First-principles data

Hg2TaOF4 [P-1] by an independent-particle absorption spectrum (r2SCAN+rVV10, shifted to HSE06's gap) → birefringence at 589 nm 2.270, refractive index at 589 nm 2.92, calculated height of the onset of absorption above the band gap 0.69 eV
ThBr2Cl2 [C2/m] by an independent-particle absorption spectrum (r2SCAN+rVV10, shifted to HSE06's gap) → birefringence at 589 nm 0.101, refractive index at 589 nm 1.92, calculated height of the onset of absorption above the band gap 0.10 eV
Na3AuTe2 [R-3c], gap: own, wavelength: 589, thickness: 500 by r2SCAN+rVV10 → birefringence at 589 nm 0.924
SnS [P63mc], gap: own, wavelength: 589, thickness: 500 by r2SCAN+rVV10 → birefringence at 589 nm 0.354
GaO [Imm2] by an independent-particle absorption spectrum (r2SCAN+rVV10, shifted to HSE06's gap) → birefringence at 589 nm 0.236, refractive index at 589 nm 2.05, calculated height of the onset of absorption above the band gap 0.05 eV
Hg3As2O2F8 [P-1] by an independent-particle absorption spectrum (r2SCAN+rVV10, shifted to HSE06's gap) → birefringence at 589 nm 1.404, refractive index at 589 nm 0.72, calculated height of the onset of absorption above the band gap 0.01 eV
SbSBr [P21/m], gap: own, wavelength: 589, thickness: 500 by r2SCAN+D4 → birefringence at 589 nm 0.858